First-principles data

BaCdP2O7 [P-1], at 300 K by r2SCAN meta-GGA => lattice component of thermal conductivity (κ$_{l}$) 1.2 W/(m K), phonon thermal conductivity of the isotopically pure crystal 1.2 W/(m K), lattice thermal conductivity at a grain size of 100 nm 1.0 W/(m K), lattice thermal diffusivity α$_{L}$ 0.56 mm²/s, ρc_v 2.08 MJ/(m³ K), anharmonic phonon line width in % of frequency (heat-capacity-weighted average) 4.7
tetragonal Mn$_{3}$Pd$_{4}$Zn [No. 139] by r2SCAN meta-GGA => total magnetic moment per atom 0.00 μB per atom
tetragonal CaFe$_{2}$Al$_{2}$B [No. 123] by r2SCAN meta-GGA => perceptual lightness L* 71, CIELAB a* 0.00, CIE b* 2, CIELAB chroma C* 2
Ni3IrZn4 [Pmmm] by r2SCAN meta-GGA => imaginary part of the dielectric constant due to interband transitions at 0.5 eV 43, imaginary part of the dielectric constant due to interband transitions at 0.75 eV 33, imaginary part of the dielectric constant due to interband transitions at 1 eV 33, imaginary part of the dielectric constant due to interband transitions at 1.25 eV 28, imaginary part of the dielectric constant due to interband transitions at 1.5 eV 27, imaginary part of the dielectric constant due to interband transitions at 2 eV 19
triclinic SrCaCr(PO$_{4}$)$_{2}$ [No. 2] by Boltzmann equation in r2SCAN+U (remark: without scattering by spins) => κ$_{lat}$ anisotropy ratio (max/min) at 300 K from BTE calculations using r2SCAN with a Hubbard U correction 1.53, smallest principal value of the lattice thermal conductivity tensor at 300 K from the Boltzmann transport equation with r²SCAN+U 1.60 W/(m K), κ$_{l}$,avg at T = 300 K from r²SCAN+U 2.00 W/(m K)
orthorhombic Rb$_{2}$ZnBr$_{4}$ [No. 62] by r2SCAN+rVV10 => energy above the convex hull 0.0 meV/atom, cohesive energy per atom 2.95 eV per atom, ρ 3.87 g/cm^3
tetragonal Ba$_{2}$PdPt$_{4}$Sn$_{3}$ [No. 115] by r2SCAN meta-GGA => V$_{zz}$(Ba) -1.59 ×10²¹ V/m², asymmetry parameter of the electric field gradient at Ba 0.82, Ba quadrupolar coupling constant C$_{Q}$ (absolute value) 9.06 MHz, highest-frequency Ba NQR line 5.01 MHz, asymmetry parameter of the electric field gradient at Pd 0.00
rhombohedral Y$_{2}$CSe [No. 166] by r2SCAN shifted to the HSE06 gap => long-wavelength index of refraction 3.46, ε$_{∞}$ 12.0, 589 nm refractive index 3.36, long-wavelength birefringence 0.273, birefringence (λ = 589 nm) 0.317, threshold energy for direct absorption of 1 per micrometer 0.85 eV
trigonal YCrTeO$_{6}$ [No. 163] by r2SCAN+U and HSE06 => total (electronic + ionic) dielectric constant 11.8
trigonal Ti$_{3}$Cu$_{4}$In$_{2}$ [No. 164] by r2SCAN meta-GGA => bulk modulus B 125 GPa
KSeO2Cl [P21/m] by HSE06 hybrid DFT => calculated minimum direct band gap 3.233 eV, Hill shear modulus 3.35 GPa, aggregate Young's modulus Y (VRH) 8.67 GPa, ν$_{VRH}$ 0.294, polycrystalline longitudinal sound velocity 2.140 km/s, v$_{t}$ (polycrystal) 1.156 km/s
CaLa2TiO6 [R3] by HSE06+BSE (remark: doubtful) => binding energy of the lowest zero-momentum exciton 0.878 eV, energy of the lowest optically active exciton 4.488 eV, n at 589 nm including e–h interaction 2.233
monoclinic Ba$_{2}$MgSi$_{2}$O$_{7}$, T = 300 K by r2SCAN meta-GGA => 100 × F$_{cubic}$/F$_{harmonic}$ at classical thermal displacements 15, 4ph percentage of the scattering rate of heat-carrying modes 5, Wigner coherence term as a percentage of total κ$_{L}$ 11
Ca2(C2O4)Cl2·2H2O [C2/m], electrons by HSE06+SOC => Seebeck coefficient at 900 K and a carrier concentration of 1e+18 cm⁻³ -770 μV/K, Seebeck coefficient at 900 K and a carrier concentration of 1e+19 cm⁻³ -571 μV/K, Seebeck coefficient at 900 K and a carrier concentration of 1e+20 cm⁻³ -373 μV/K, Seebeck coefficient at 900 K and a carrier concentration of 1e+21 cm⁻³ -172 μV/K
CaSn$_{x}$Rh$_{1-x}$O$_{3}$ (x = 0.75) [No. 62], randomly substituted solid solution by r2SCAN meta-GGA => average volume per atom 12.1 Å³/atom
orthorhombic Sr$_{3}$Ge$_{5}$ [No. 43] by r2SCAN meta-GGA => density of states at the Fermi energy 0.19 per eV per atom